Calculated properties

Within r2SCAN, Ga3 Rh1 Ru2 (space group P4/mmm, No. 123) is found to have an energy above hull of 9 meV/atom, a cohesive energy of 4.91 eV/atom, a states at Fermi level of 0.60 per eV per atom, an unenhanced Sommerfeld coefficient of 8.46 mJ/(mol K²) and a density of 10.56 g/cm³.
Al2 B8 Co7 Fe2 (space group I-4m2, No. 119) was studied in r2SCAN, harmonic, at constant volume, where its harmonic heat capacity at 298 K by r2SCAN equals 348 J/(mol K).
Within r2SCAN, Ag4 Cd1 Ge2 S7 (space group Cc, No. 9) is found to have a vibrational entropy (50 K) of 109 J/(mol K), a vibrational entropy (100 K) of 225 J/(mol K), a vibrational entropy (200 K) of 402 J/(mol K), a vibrational entropy (298 K) of 525 J/(mol K), a vibrational entropy (600 K) of 759 J/(mol K) and a vibrational entropy (1000 K) of 934 J/(mol K).
a-Hf$_{0.94}$Mg$_{0.06}$O$_{1.94}$ was studied in r2SCAN+rVV10 (remark: a learned potential made the glass), where its vibrational entropy at 300 K equals 2.43 k_B per atom and its zero-point energy equals 67.7 meV/atom.
Within r2SCAN, Ir2 Rh6 Zn1 (space group C2/m, No. 12) is found to have an energy above hull of 52 meV/atom, a cohesive energy of 5.44 eV/atom, a states at Fermi level of 1.19 per eV per atom, an unenhanced Sommerfeld coefficient of 25.11 mJ/(mol K²), a density of 14.28 g/cm³ and a formation energy with spin-orbit coupling of -0.071 eV/atom.
Co5 Pt1 S8 (space group F-43m, No. 216) was studied in r2SCAN, where its isochoric heat capacity (50 K) equals 43 J/(mol K), its isochoric heat capacity (100 K) equals 139 J/(mol K), its isochoric heat capacity (200 K) equals 260 J/(mol K), its isochoric heat capacity (298 K) equals 304 J/(mol K), its isochoric heat capacity (600 K) equals 337 J/(mol K) and its isochoric heat capacity (1000 K) equals 344 J/(mol K).
Within r2SCAN, Ca2 Pd1 (space group P-62m, No. 189) is found to have an energy above hull of 37 meV/atom, a cohesive energy of 3.26 eV/atom, a states at Fermi level of 0.52 per eV per atom, an unenhanced Sommerfeld coefficient of 3.66 mJ/(mol K²) and a density of 3.84 g/cm³.
Within r2SCAN, Ge2 Pd1 Y2 (space group C2/m, No. 12) is found to have an energy above hull of 13 meV/atom, a cohesive energy of 5.03 eV/atom, a states at Fermi level of 0.42 per eV per atom, an unenhanced Sommerfeld coefficient of 5.00 mJ/(mol K²) and a density of 6.84 g/cm³.
A15 Nb$_{3}$Si (space group Pm-3n, No. 223) was studied in r2SCAN, where its vibrational entropy (50 K) equals 9.6 J/(mol K), its vibrational entropy (100 K) equals 39.2 J/(mol K), its vibrational entropy (200 K) equals 91.2 J/(mol K), its vibrational entropy (298 K) equals 127.6 J/(mol K), its vibrational entropy (600 K) equals 194.8 J/(mol K) and its vibrational entropy (1000 K) equals 245.2 J/(mol K).
Within r2SCAN+rVV10, Bi2 C1 La6 N1 (space group Fm-3m, No. 225) is found to have an energy above hull of 33 meV/atom, a cohesive energy of 5.22 eV/atom, a states at Fermi level of 0.74 per eV per atom, an unenhanced Sommerfeld coefficient of 17.3 mJ/(mol K²), a density of 7.78 g/cm³ and a formation energy with spin-orbit coupling of -0.904 eV/atom.
Within r2SCAN, YPt3Zn2 (space group P6/mmm) is found to have an energy above hull of 54 meV/atom, a cohesive energy of 4.88 eV/atom, a states at Fermi level of 0.43 per eV per atom, an unenhanced Sommerfeld coefficient of 6.12 mJ/(mol K²), a density of 12.87 g/cm³ and a formation energy with spin-orbit coupling of -0.844 eV/atom.
Within r2SCAN, Mg1 Ru2 Sb2 (space group I4/mmm, No. 139) is found to have an energy above hull of 311 meV/atom, a cohesive energy of 3.87 eV/atom, a states at Fermi level of 0.37 per eV per atom, an unenhanced Sommerfeld coefficient of 4.35 mJ/(mol K²), a density of 7.46 g/cm³ and a formation energy with spin-orbit coupling of 0.012 eV/atom.
Within r2SCAN, Fe1 Ge2 Ni1 Sc1 (space group I-4m2, No. 119) is found to have an energy above hull of 93 meV/atom, a cohesive energy of 4.67 eV/atom, a states at Fermi level of 0.48 per eV per atom, an unenhanced Sommerfeld coefficient of 5.65 mJ/(mol K²) and a density of 6.62 g/cm³.
Ca2HoTaO6 (space group P21/c) was studied in r2SCAN, where its vibrational entropy (50 K) equals 14 J/(mol K), its vibrational entropy (100 K) equals 56 J/(mol K), its vibrational entropy (200 K) equals 144 J/(mol K), its vibrational entropy (298 K) equals 217 J/(mol K), its vibrational entropy (600 K) equals 370 J/(mol K) and its vibrational entropy (1000 K) equals 493 J/(mol K).
Within PBEsol+DMFT, the (001) C2 Fe1 Y2 surface (space group C2/m, No. 12) (film thickness 5.6 Å) is found to have an electronic heat capacity coefficient γ of 19.820 mJ/(mol K²).
Cu1 La1 Sb1 (space group P6$_{3}$/mmc, No. 194) was studied in r2SCAN, where its energy above hull equals 93 meV/atom, its cohesive energy equals 4.39 eV/atom, its states at Fermi level equals 0.10 per eV per atom, its unenhanced Sommerfeld coefficient equals 0.66 mJ/(mol K²), its density equals 7.22 g/cm³ and its formation energy with spin-orbit coupling equals -0.931 eV/atom.
Within r2SCAN, Rh6In5Al (space group Cmmm) is found to have an energy above hull of 35 meV/atom, a cohesive energy of 4.61 eV/atom, a states at Fermi level of 0.54 per eV per atom, an unenhanced Sommerfeld coefficient of 15.2 mJ/(mol K²) and a density of 10.57 g/cm³.
Within PBEsol, Ag1 Cu1 Ga2 Se4 (space group I-4, No. 82) is found to have a mean linear thermal expansion coefficient at 300 K of 6.720 10⁻⁶/K, a mean Grüneisen parameter at 300 K of 0.767, a heat capacity at constant pressure at 300 K of 190.64 J/(mol K) and an entropy at 298.15 K of 307.60 J/(mol K).
Within r2SCAN+rVV10, Cs1 Mn1 S3 (space group P-1, No. 2) is found to have an energy above hull of 61 meV/atom, a cohesive energy of 3.63 eV/atom, a states at Fermi level of 0.30 per eV per atom, an unenhanced Sommerfeld coefficient of 3.50 mJ/(mol K²) and a density of 3.48 g/cm³.
the (110) Ni5 Pt1 surface (space group P4/mmm, No. 123) (film thickness 3.6 Å) was studied in PBEsol+DMFT, where its electronic heat capacity coefficient γ equals 253.68 mJ/(mol K²).
S4 Sr2 V1 (space group Pnn2, No. 34) was studied in r2SCAN+rVV10, where its isochoric heat capacity (50 K) equals 51.8 J/(mol K), its isochoric heat capacity (100 K) equals 102.9 J/(mol K), its isochoric heat capacity (200 K) equals 144.9 J/(mol K), its isochoric heat capacity (298 K) equals 158.9 J/(mol K), its isochoric heat capacity (600 K) equals 170.1 J/(mol K) and its isochoric heat capacity (1000 K) equals 172.9 J/(mol K).
Within r2SCAN, Ni1 P1 Y1 (space group P-6m2, No. 187) is found to have an energy above hull of 0.0 meV/atom, a cohesive energy of 5.39 eV/atom, a states at Fermi level of 0.51 per eV per atom, an unenhanced Sommerfeld coefficient of 3.63 mJ/(mol K²) and a density of 5.87 g/cm³.
Within PBEsol+DMFT, the (100) Cu2 La2 O5 surface (space group C2/m, No. 12) (film thickness 6.1 Å) (remark: doubtful: the run may have ended in a false, metastable or unconverged electronic or spin state) is found to have an electronic heat capacity coefficient γ of 28.791 mJ/(mol K²).
In the lab, InS (Pnnm) shows a heat capacity of 11.502 cal/(mol K) (298 K). indium monosulfide (InS) (space group Pnnm, No. 58) was studied in a learned potential, harmonic, at constant volume, without any electrons' part, on a structure that the potential relaxed and DFT didn't, where its harmonic heat capacity at 298 K by a learned potential equals 46.0 J/(mol K).
C2 Cu1 N2 Se2 (space group C2/m, No. 12) was studied in PBEsol+DMFT, where its electronic heat capacity coefficient γ equals 7.966 mJ/(mol K²).
Within PBEsol+DMFT, the (100) N4 V1 W3 surface (space group Imm2, No. 44) (film thickness 4.2 Å) is found to have an electronic heat capacity coefficient γ of 9.304 mJ/(mol K²).
Ac1 Ge2 Li1 Pt2 (space group P-3m1, No. 164) was studied in r2SCAN, where its energy above hull equals 9 meV/atom, its cohesive energy equals 4.96 eV/atom, its states at Fermi level equals 0.55 per eV per atom, its unenhanced Sommerfeld coefficient equals 7.68 mJ/(mol K²), its density equals 10.78 g/cm³ and its formation energy with spin-orbit coupling equals -0.907 eV/atom.
Within r2SCAN, TiTa4 (space group R-3m) is found to have an energy above hull of 53 meV/atom, a cohesive energy of 7.26 eV/atom, a states at Fermi level of 1.44 per eV per atom, an unenhanced Sommerfeld coefficient of 17.05 mJ/(mol K²), a density of 14.36 g/cm³ and a formation energy with spin-orbit coupling of 0.041 eV/atom.
Within PBEsol+DMFT, Ru3 Si1 (space group Fm-3m, No. 225) is found to have an electronic heat capacity coefficient γ of 30.872 mJ/(mol K²).
Within PBEsol+DMFT, Al1 Rh2 Ti1 (space group Fm-3m, No. 225) is found to have an electronic heat capacity coefficient γ of 8.192 mJ/(mol K²).
PtGeO4 (space group Cmmm) was studied in r2SCAN, where its energy above hull equals 41 meV/atom, its cohesive energy equals 4.67 eV/atom, its states at Fermi level equals 0.012 per eV per atom, its unenhanced Sommerfeld coefficient equals 0.18 mJ/(mol K²), its density equals 9.07 g/cm³ and its formation energy with spin-orbit coupling equals -1.198 eV/atom.
Within r2SCAN, Ga3 N8 Sr8 (space group C2/m, No. 12) is found to have an energy above hull of 40 meV/atom, a cohesive energy of 3.98 eV/atom, a states at Fermi level of 0.08 per eV per atom, an unenhanced Sommerfeld coefficient of 3.6 mJ/(mol K²) and a density of 4.58 g/cm³.